Task: estimate the r2SCAN + SOC result for holes in B2 ScRh (space group Pm-3m) (remark: The undoped crystal's own electrons and holes change the coefficient by 10 μV/K or more up to 10²¹ per cm³ at 300 K, up to 10²¹ at 600 K and up to 10²¹ at 900 K, and the second set's often at heavier doping and lower temperature too. Those values, of which some even have their sign reversed, hang on the overlap, and on giving electrons and holes the same relaxation time).
Answer: maximum PF/τ at 300 K 2.8e-06 ×10¹⁰ W/(m K² s)

Task: estimate the HSE06 + SOC result for holes in In7GaP8 (space group F-43m).
Answer: maximum PF/τ at 300 K 13 ×10¹⁰ W/(m K² s), maximum PF/τ at 600 K 41 ×10¹⁰ W/(m K² s) and maximum PF/τ at 900 K 69 ×10¹⁰ W/(m K² s)

Task: estimate the r2SCAN + SOC result for holes in Be2SeS (space group P-4m2).
Answer: (S²σ/τ)_max at T = 300 K subject to abs(S) ≥ 100 μV/K 8.9 ×10¹⁰ W/(m K² s) and (S²σ/τ)_max at T = 600 K subject to abs(S) ≥ 100 μV/K 34 ×10¹⁰ W/(m K² s)

Task: estimate the r2SCAN + SOC result for electrons in MgCd4Te5 (space group I-4m2).
Answer: maximum PF/τ at 300 K 1.3 ×10¹⁰ W/(m K² s), maximum PF/τ at 600 K 3.6 ×10¹⁰ W/(m K² s) and maximum PF/τ at 900 K 6.3 ×10¹⁰ W/(m K² s)